{"formula": "La-Cu compound LaCu", "sg": "Pm-3m", "xc": "GGA-PBE", "conventional cell volume [Å³]": 49.18, "number of formula units Z": 1, "volume per atom [Å³]": 24.59}
{"formula": "Al6P3As2Sb", "sg": "C2", "xc": "SevenNet-0 (machine-learned potential)", "conventional cell volume (Z = 2) [Å³]": 548.4}
{"formula": "RbTlI2O6", "sg": "Pm", "xc": "HSE06", "conventional cell volume [Å³]": 193.0, "number of formula units Z": 1}
{"formula": "SiO2", "sg": "Pm-3m", "xc": "r²SCAN", "conventional cell volume (Z = 24) [Å³]": 1689, "volume per atom [Å³]": 23.46}
{"formula": "As2InSe4Cl", "sg": "C2/m", "xc": "r²SCAN", "conventional cell volume [Å³]": 407.3, "number of formula units Z": 2, "volume per atom [Å³]": 25.46}
{"formula": "SnInAl2Cu2Sc2", "sg": "Cmmm", "xc": "r²SCAN", "conventional cell volume (16 atoms) [Å³]": 284.3, "volume per atom [Å³]": 17.77}
{"formula": "indium aluminum antimonide InAlSb2", "sg": "R3m", "xc": "GGA-PBE", "conventional cell volume (hexagonal axes) [Å³]": 398.6, "number of formula units Z": 3}
{"formula": "magnesium iron chromium oxide MgFeCrO4", "sg": "P4122", "xc": "r2SCAN+U", "conventional cell volume (28 atoms) [Å³]": 289.0}
{"formula": "ZrHf2S4Se2", "sg": "Cm", "xc": "HSE06+D3(BJ)", "conventional cell volume [Å³]": 398.5, "number of formula units Z": 2}
{"formula": "Pd-Au-In compound PdAu2In6", "sg": "C2/c", "xc": "GGA-PBEsol", "conventional cell volume (36 atoms) [Å³]": 807.5}
{"formula": "magnesium titanium bromide MgTiBr6", "sg": "R-3", "xc": "GGA-PBEsol", "conventional cell volume (hexagonal axes) [Å³]": 630.0, "number of atoms in the cell": 24}
{"formula": "VNa6O5Br", "sg": "F-43m", "xc": "r²SCAN", "conventional cell volume [Å³]": 872.0, "number of formula units Z": 4, "volume per atom [Å³]": 16.77}
{"formula": "BS", "sg": "Fmm2", "xc": "HSE06+D3", "conventional cell volume [Å³]": 222.7, "number of atoms in the cell": 16}
{"formula": "AgCsSiF6", "sg": "P312", "xc": "AM05", "conventional cell volume (Z = 1) [Å³]": 176.7}
{"formula": "W-Ti compound WTi2", "sg": "I4/mmm", "xc": "PET-OMAD-S (machine-learned potential)", "conventional cell volume (6 atoms) [Å³]": 96.27}
{"formula": "Ho2GeBr2", "sg": "R-3m", "xc": "HSE06+D3", "conventional cell volume (hexagonal axes, 15 atoms) [Å³]": 406.6}
{"formula": "Fe-Pt-Pd-Ni compound Fe2PtPd3Ni2", "sg": "Pmmm", "xc": "GGA-PBEsol", "conventional cell volume (8 atoms) [Å³]": 104.0}
{"formula": "indium gold nitride InAuN2", "sg": "R-3m", "xc": "GGA-PBEsol", "conventional cell volume (hexagonal axes, Z = 3) [Å³]": 149.3, "volume per atom [Å³]": 12.44}
{"formula": "indium gallium nitride In3GaN4", "sg": "Pm", "xc": "SevenNet-0 (machine-learned potential)", "conventional cell volume [Å³]": 119.6, "number of formula units Z": 1}
{"formula": "TiSi2C3", "sg": "I-4m2", "xc": "LDA", "conventional cell volume [Å³]": 131.9, "number of formula units Z": 2}
{"formula": "barium cadmium hydride Ba2CdH6", "sg": "I4/mmm", "xc": "HSE06", "conventional cell volume (18 atoms) [Å³]": 268.0}
{"formula": "AlGa2P2As", "sg": "Pmm2", "xc": "GFN1-xTB (tight binding)", "conventional cell volume (Z = 2) [Å³]": 268.9}
{"formula": "Mn-Ga compound Mn2Ga3", "sg": "P4/m", "xc": "GGA-PBEsol", "conventional cell volume (Z = 2) [Å³]": 132.5}
{"formula": "Hg-Ag compound HgAg4", "sg": "Immm", "xc": "optPBE-vdW", "conventional cell volume [Å³]": 190.6, "number of atoms in the cell": 10}